When MgCd2Zn2S5 (Imm2, No. 44) ((001) in-plane biaxial strain of -0.5%) is calculated with HSE06, the volume is 23 Å³ per atom.
We ran HSE06+SOC on electron carriers in BaNb2V2O11 (R-3m, No. 166) and found that its Seebeck coefficient at 900 K (doping 1e+18 per cm³) is -731 μV/K, its Seebeck coefficient at 900 K (doping 1e+19 per cm³) is -533 μV/K, its Seebeck coefficient at 900 K (doping 1e+20 per cm³) is -339 μV/K and its Seebeck coefficient at 900 K (doping 1e+21 per cm³) is -164 μV/K.
When La5RhGe2 (Pbam) is calculated with r2SCAN, the field gradient Vzz (Rh) is 12.9 ×10²¹ V/m², the field gradient's asymmetry (Rh) is 0.76, the field gradient Vzz (Ge) is -3.69 ×10²¹ V/m², the field gradient's asymmetry (Ge) is 0.81, the quadrupole coupling size (Ge) is 17.5 MHz and the highest NQR line (Ge) is 2.75 MHz.
We ran r2SCAN on Ba3Bi2O6 (P-1, No. 2) and found that its formation energy is -2.2 eV per atom.
When bertrandite (Be4Si2O7(OH)2) is calculated with HSE06, the bulk modulus is 79 GPa. When Be4Si2O7(OH)2 (Cmc21) is measured, the bulk modulus is 70 GPa (bertrandite, single crystal, isothermal, static compression).
When Pd8Cu (I4/mmm, No. 139) is calculated with r2SCAN, the mean Bader charge (Pd) is -0.04 e and the mean Bader charge (Cu) is 0.31 e.
We ran the study of a defect (r2SCAN+rVV10, against HSE06's band edges) on a Ge dopant on a P site (Ge_P) in ZnIn4P4S (R3m, No. 160) and found that its defect's formation energy in mid-gap, under the growth that favours it is 0.56 eV.
We ran r2SCAN with HSE06 band edges on Cu vacancy in CuHg2AlS4 (I-4) and found that its transition level above valence band (0/-1) is 0.05 eV and its transition level below conduction band (0/-1) is 1.29 eV.
When FeCo3Ni4Si4 (P63/mmc, No. 194) is calculated with r2SCAN (remark: the magnetic order is undecided), the largest atomic moment is 2.65 μB, the magnetisation is 0.53 T, the size of the spin polarisation at Fermi level is 32 % and the lead of parallel spins over the best other order is 1 meV per magnetic atom.
When Ba2Zn2P3 (C2/m, No. 12) (evaluated at temperature T = 300 K) is calculated with r2SCAN+rVV10, the cubic forces at classical thermal displacements percent of harmonic is 21, the four phonon percent of heat carrying phonons scattering is 21 and the tunnelling percent of conductivity is 13.
We ran PBEsol on Ba3Sc2HfO9 (P-3m1, No. 164) ((0001) in-plane biaxial strain of -1%) and found that its density of states within about 0.4 eV of the Fermi level is 0.787 states/eV per atom, its energy relative to the unstrained cell is 2.213 meV/atom and its mean in-plane stress, positive in tension is -2.346 GPa.
When F on Te's site in CuMgInTe3 (Cm) (site 2a at 0.84 0 0.6) is calculated with HSE06, the transition level above valence band (+1/0) is 0.73 eV, the transition level below conduction band (+1/0) is 0.69 eV, the transition level above valence band (0/-1) is 0.76 eV and the transition level below conduction band (0/-1) is 0.66 eV.
When BaCaAu2Ag2 (P-3m1, No. 164) (pressure: 4 GPa) is calculated with MS-B86bl, the density of states within about 0.2 eV of the Fermi level is 0.299 states/eV per atom.
When La4Ge2Te (I-42d) is calculated with r2SCAN, the states at Fermi level with spin-orbit coupling is 0.83 per eV per atom.
When ZnBe2S3 (Fdd2, No. 43) is calculated with r2SCAN, the calculated least direct gap is 3.57 eV.
When ordered Hf0.5Ti0.5As (P-3m1, No. 164) is calculated with r2SCAN, the colour CIELAB (L*) is 69, the colour CIELAB (a*) is 3, the colour CIELAB (b*) is -1 and the colour CIELAB (C*) is 3.
We ran r2SCAN on Fe3Ga4 (C2/m, No. 12) (evaluated at temperature T = 300 K) (remark: metallic, and in good metals electrons carry most of the heat; the lattice part leaves out scattering by electrons, so may be too high) and found that its lattice thermal conductivity is 2.2 W/(m K), its isotopically pure lattice thermal conductivity is 2.2 W/(m K), its lattice thermal conductivity in 100 nm grains is 1.7 W/(m K), its lattice thermal diffusivity is 0.78 mm²/s, its isochoric heat capacity is 2.83 MJ/(m³ K) and its heat capacity weighted anharmonic linewidth percent of frequency is 2.1.
When HfZrP (Pnma, No. 62) is calculated with r2SCAN, the mean Bader charge (Hf) is 0.78 e, the mean Bader charge (Zr) is 1.18 e and the mean Bader charge (P) is -1.95 e.
When Cs3HoSb2 (Ibam, No. 72) is calculated with r2SCAN+rVV10, the formation energy is -0.8 eV per atom.
When PrIr3Al2 (P6/mmm, No. 191) is calculated with r2SCAN, from the optical spectrum, the plasma energy of the free electrons is 5.09 eV.
When Rb2PoCl6 (I4/m, No. 87) is calculated with r2SCAN, the volume is 32 Å³ per atom.
When SrSbS4 (P-1, No. 2) is calculated with DD-PBE0, the calculated band gap is 1.3 eV.
When Sc4O4Se3 (Amm2) is calculated with r2SCAN, the volume is 15 Å³ per atom.
We ran r2SCAN+SOC on Co2PdPt9 (P4/mmm) and found that its spin magnetisation is 0.46 T.